Simulation summary

rhombohedral lithium rhenium bromide Li2ReBr6 in R-3
functional: r2SCAN+rVV10
crystallographic density D_x: 4.95 g/cc
formation energy with respect to competing phases: -37 meV per atom
cohesive energy E_c: 3.26 eV atom⁻¹

tetragonal intermetallic CaY2Pt3 in P4/mmm
functional: r²SCAN
unscreened Drude plasma energy: 6.26 eV
first (lowest) plasmon energy: 10.87 eV
plasmonic quality factor −ε_1/ε_2 at 633 nm: 0.66
total solar absorptance of an opaque surface: 37 %
daylight transmittance of a 10 nm film: 41 %
width of the hyperbolic region: 0.00 eV

tetragonal hafnium cobalt silicide HfCo4Si2 in P4_2/mnm
functional: r²SCAN
5d-projected local density of states at the Fermi level per eV per hafnium atom: 0.65
3d-projected local density of states at the Fermi level per eV per cobalt atom: 0.90
3p-projected local density of states at the Fermi level per eV per silicon atom: 0.21

orthorhombic Cu2InSe2S (100) surface in Cmc2_1
functional: r²SCAN
electron work function: 5.67 eV

rhombohedral Ba4Ag2PbBi2Po2Te4 in R-3m
functional: r2SCAN+rVV10
bulk modulus: 36 GPa

monoclinic intermetallic AgIn4Bi in C2/m
functional: r²SCAN
Ag 4d PDOS per atom integrated over occupied states: 9.8
DOS-weighted average of E − E_F over occupied Ag 4d states: -5.50 eV
In 5s PDOS per atom integrated over occupied states: 1.4
DOS-weighted average of E − E_F over occupied In 5s states: -4.80 eV
In 5p PDOS per atom integrated over occupied states: 1.8
DOS-weighted average of E − E_F over occupied In 5p states: -3.43 eV

tetragonal intermetallic Nb5Ru in P4/mmm, +1.6% uniaxial strain along [100], other dimensions held
functional: HSE
computed band gap E_g: 0.00 eV

NbMnNi6 in P4/mmm
functional: r²SCAN
closest Mn–Ni contact distance: 2.53 Å
d_NN(Ni–Ni): 2.53 Å
closest Nb–Ni contact distance: 2.55 Å

La6Pd2Au in Immm
functional: r²SCAN
computed energy gap including spin-orbit interaction: 0.00 eV

orthorhombic neodymium gallium oxide Nd3GaO6 in Cmc2_1, at 600 K
functional: r²SCAN
phononic part of the thermal conductivity: 2.5 W/(m K)
isotopically pure κ_ph: 2.5 W/(m K)
lattice contribution to the thermal conductivity with 100 nm grains: 1.9 W/(m K)
phonon thermal diffusivity D_ph: 0.95 mm²/s
heat capacity at constant volume (C_v): 2.62 MJ/(m³ K)
heat-capacity-weighted anharmonic phonon linewidth as a percentage of frequency: 4.6

tetragonal intermetallic Mg2Pt in I4/mcm
functional: r²SCAN
λ_ep: 0.20
share of the total EPC constant due to the three lowest-frequency phonon branches: 27 %
superconducting transition temperature: 0.00 K
superconducting critical temperature T_c (anisotropic calculation): 0.00 K
Sommerfeld constant γ including the electron-phonon factor (1 + λ): 2.3 mJ/(K² mol of formula units)
N_↑(E_F) + N_↓(E_F): 0.27 per eV per atom

Bi2FeGaO6 in R3
functional: HSE06, on the structure from r2SCAN+U, of the electrons alone, at long wavelengths
optical refractive index: 2.391
optical anisotropy Δn: 0.093

orthorhombic strontium silver antimonide Sr3Ag2Sb3 in Cmcm
functional: r2SCAN+rVV10
closest Ag–Sb contact distance: 2.81 Å
closest Sr–Sb contact distance: 3.29 Å
closest Sr–Ag contact distance: 3.33 Å

monoclinic RbTl2SeF in P2_1/m
functional: r2SCAN+rVV10
formation energy per atom: -1.35 eV atom⁻¹

orthorhombic intermetallic LaSn in Cmmm
functional: r²SCAN
bare plasma frequency ω_pl: 3.35 eV
square root of the mean-square Fermi velocity: 4.95 ×10⁵ m/s
bulk resistivity × electron mean free path: 23.4 ×10⁻¹⁶ Ω m²
plasma frequency along the direction where it is lowest: 3.06 eV
largest principal value of ω_p: 3.56 eV
best-axis ρλ: 21.2 ×10⁻¹⁶ Ω m²

rhombohedral zirconium zinc nitride Zr2ZnN (11-20) surface in R-3m, 9.8 Å film
functional: r2SCAN+SOC
electronic density of states near the Fermi level (within about 0.2 eV): 0.511 states/eV per atom